First-principles data

SrPtAs2O8 (C2/m), with the lattice vectors of BaPtAs2O8
functional: TPSSh
theoretical band gap: 2.46 eV